Computed values

r2SCAN+rVV10 predicts that CuAsTe2 (Pnma) has a layer thickness between outermost nuclei of 5.47 Å, a layer spacing in the crystal of 7.77 Å and a shortest contact between layers of 3.28 Å. r2SCAN+rVV10 gives VO(PO₄) (oxovanadium(V) phosphate) (P4/n) a layer thickness between outermost nuclei of 5.79 Å, a layer strain when freed of -1.8 %, a layer spacing in the crystal of 4.24 Å and a shortest contact between layers of 2.67 Å. r2SCAN+rVV10 predicts that MnPSe₄ (C2/m) has a layer thickness between outermost nuclei of 2.83 Å, a layer spacing in the crystal of 5.98 Å and a shortest contact between layers of 3.73 Å. r2SCAN+rVV10 gives RbNbOBr4 (C2) a layer thickness between outermost nuclei of 3.62 Å, a layer spacing in the crystal of 6.22 Å and a shortest contact between layers of 3.71 Å. r2SCAN+rVV10 gives ordered BiSb₀.₅As₀.₅ (R3m) a layer thickness between outermost nuclei of 5.53 Å, a layer strain when freed of -0.8 %, a layer spacing in the crystal of 8.38 Å and a shortest contact between layers of 3.80 Å. r2SCAN+rVV10 gives Sr₂PdAl (R3m) a layer thickness between outermost nuclei of 4.08 Å, a layer strain when freed of 1.7 %, a layer spacing in the crystal of 8.15 Å and a shortest contact between layers of 4.56 Å. r2SCAN+rVV10 gives Ta₂PdSe₄S₂ (C2/m) a layer thickness between outermost nuclei of 3.98 Å, a layer spacing in the crystal of 6.17 Å and a shortest contact between layers of 3.53 Å. r2SCAN+rVV10 predicts that TaMoTe₄ (Pmn2₁) has a layer thickness between outermost nuclei of 4.25 Å, a layer spacing in the crystal of 6.78 Å and a shortest contact between layers of 3.75 Å. r2SCAN+rVV10 predicts that Tl₂TiTeO₆ (R3) has a layer thickness between outermost nuclei of 5.23 Å, a layer strain when freed of -0.4 %, a layer spacing in the crystal of 7.01 Å and a shortest contact between layers of 3.52 Å.